Q: What does DFT-r2SCAN give for a scandium dopant on a titanium site in HfSi4TiW2 (Pm) (site fraction 1/4)?
A: The lattice constant a is 4.893 Å, the lattice constant b is 4.010 Å, the lattice constant c is 6.182 Å, the mean distance from the doped site to its 7 nearest neighbours is 2.722 Å and the change in volume per atom is 0.991 %.

Task: estimate the DFT-r2SCAN result for palmierite-type O8P2Sr3.
Answer: calculated band gap 6.45 eV

Task: estimate the r²SCAN+U result for Sr2V3O9 (P21/c).
Answer: electron effective mass 3.30 electron masses

Q: What does r²SCAN+rVV10 shifted to the HSE06 gap give for BaBr8In2Pa (P2/m)?
A: The onset of direct absorption at 1 per μm is 3.84 eV, the calculated onset above band gap is 0.88 eV, the onset of direct absorption at 10 per μm is 4.54 eV, the direct absorption at 589 nm is 0.00 per μm and the efficiency of an ideal solar cell 0.5 μm thick by direct absorption is 0.7 %.

Q: What does GW (G0W0@r²SCAN) give for AsInSe3 (Cmc21)?
A: The calculated band gap is 1.30 eV.

Q: What does DFT-r2SCAN give for tungsten bronze Ba3Nb4O15Zr (P4bm)?
A: The field gradient Vzz (Zr) is -11.8 ×10²¹ V/m², the field gradient's asymmetry (Zr) is 0.66, the quadrupole coupling size (Zr) is 50.4 MHz, the highest NQR line (Zr) is 14.1 MHz, the field gradient Vzz (Nb) is -9.29 ×10²¹ V/m² and the field gradient's asymmetry (Nb) is 0.04.

Task: estimate the DFT-r2SCAN result for BaAg2P2 (I4/mmm).
Answer: nearest neighbours (P–P) 2.29 Å, nearest neighbours (Ag–P) 2.69 Å and nearest neighbours (Ba–P) 3.40 Å

Task: estimate the DFT-r2SCAN result for La2Pt6Sn (C2/m).
Answer: electrons per atom (filled shells, La 5d) 2.1, band centre from the Fermi level (filled shells, La 5d) -3.35 eV, electrons per atom (filled shells, La 4f) 0.2, band centre from the Fermi level (filled shells, La 4f) -2.57 eV, electrons per atom (filled shells, Pt 5d) 9.0 and band centre from the Fermi level (filled shells, Pt 5d) -3.33 eV

Task: estimate the r²SCAN+U result for KNaNpCl6 (P-31c).
Answer: magnetisation 0.12 T

Q: What does DFT-HSE06 give for ordered LaIn0.5Al0.5 (P4/mmm)?
A: The calculated band gap is 0.00 eV.

Task: estimate the r²SCAN+D3(BJ) result for ordered Si0.75Ge0.25S (Cm).
Answer: volume 22.5 Å³ per atom

Task: estimate the Boltzmann equation in the hybrid HSE06 result for pyrochlore O7Sm2Ti2.
Answer: mean width of the phonons, as a share of their frequency, at 300 K by the Boltzmann equation in HSE06 33.10 %

Q: What does r²SCAN+rVV10 give for trigonal ZrTe2(0001) deposited on α2-Ti3Al(0001)?
A: The work of separation is 1.67 J/m², the shortest distance across is 2.64 Å and the contact potential is 0.566 eV.

Q: What does r²SCAN with HSE06 band edges give for interstitial O in TiSn9O20 (C2/m)?
A: The transition level above valence band (-1/-2) is 3.21 eV and the transition level below conduction band (-1/-2) is 0.06 eV.

Task: estimate the DFT-r2SCAN result for NaTi2(PO4)3 (R-3c).
Answer: bulk over shear modulus 1.93, longitudinal sound speed 8.27 km/s, transverse sound speed 4.58 km/s, mean sound speed 5.10 km/s, Debye temperature 650 K and minimum lattice thermal conductivity 1.8 W/(m K)

Q: What does DFT-r2SCAN give for C3Mn2Sc2 (C2/m)?
A: The mean Bader charge (Sc) is 1.69 e, the mean Bader charge (Mn) is 0.81 e and the mean Bader charge (C) is -1.67 e.

Q: What does DFT-r2SCAN give for Au3Dy3Sb4 (I-43d)?
A: The electrons per atom (filled shells, Sb 5p) is 3.7 and the band centre from the valence band top (filled shells, Sb 5p) is -2.70 eV.

Q: What does DFT-r2SCAN give for CuF6Rb2Zn (P4/mmm)?
A: The magnetic moment is 0.00 μB per atom.

Task: estimate the DFT-r2SCAN result for Ge3Lu3Ni2 (Cmcm).
Answer: permittivity at 633 nm (ε1) 3.5 and permittivity at 633 nm (ε2) 18

Task: estimate the r²SCAN+rVV10 result for OPaTe (P4/nmm).
Answer: calculated band gap with spin-orbit coupling 0.00 eV

Task: estimate the SevenNet-l3i5+D3(BJ) (machine-learned potential) result for HgSeTeZn (R3m).
Answer: shear modulus (Hill average) 13.95 GPa, Young's modulus (Hill average) 38.22 GPa, elastic constant C11 72.14 GPa, elastic constant C12 39.29 GPa, elastic constant C13 34.17 GPa and elastic constant C33 81.22 GPa

Q: What does r²SCAN+rVV10 give for TlPu2Cl6 (P-31m)?
A: The site moments (Pu) is 5.10 μB.

Task: estimate the DFT-HSE06 result for As2TiV (Pmc21).
Answer: density of states within about 0.2 eV of the Fermi level 0.442 states/eV per atom

Task: estimate the DFT-r2SCAN result for F6FrTa (R-3).
Answer: energy above hull 0.0 meV/atom, density 5.63 g/cm³ and formation energy with spin-orbit coupling -3.513 eV/atom

Q: What does DFT-r2SCAN give for As4HfNi4Ti2 (Pm)?
A: The states at the Fermi level is 0.21 per eV per atom.

Task: estimate the PET-OMAD-S+D3(BJ) (machine-learned potential) result for ScSbSe3 (P21/m) (-2% uniaxial strain along [100]).
Answer: lowest optical phonon at the zone centre (negative if imaginary) 55.30 cm⁻¹

Q: What does r²SCAN+rVV10 with HSE06 band edges give for a bromine dopant on a selenium site in As2Se3 (Pnma) (growth environment most conducive to this defect, lattice site 4c (0.37, 0.25, 0.56)) (remark: The perfect crystal gains by a distortion that a defect or a carrier set off in another calculation, so it is probably unstable at 0 K, and these numbers are for the undistorted form)?
A: The formation energy with Fermi level at valence band top (charge +1) is -0.07 eV and the formation energy with Fermi level at valence band top (charge -1) is 2.11 eV.

Task: estimate the DFT-r2SCAN result for CdHSbSr (P3m1).
Answer: nearest neighbours (Cd–H) 1.88 Å, nearest neighbours (Sr–H) 2.71 Å and nearest neighbours (Cd–Sb) 2.80 Å

Task: estimate the DFT-r2SCAN result for Cu5Ge2Pd (Pbam).
Answer: field gradient Vzz (Pd) -6.44 ×10²¹ V/m², field gradient's asymmetry (Pd) 0.25, quadrupole coupling size (Pd) 103 MHz, highest NQR line (Pd) 30.4 MHz, field gradient Vzz (Ge) 2.32 ×10²¹ V/m² and field gradient's asymmetry (Ge) 0.84

Task: estimate the DFT-r2SCAN result for CaGd5N8Sm2 (I4/mmm).
Answer: volume 15.5 Å³ per atom

Task: estimate the DFT-r2SCAN result for the N2TiV(1 0 0) surface (I41/amd).
Answer: work function 2.92 eV

Q: What does DFT-r2SCAN give for FeLaRhSi2 (I-4m2)?
A: The bulk modulus is 110 GPa.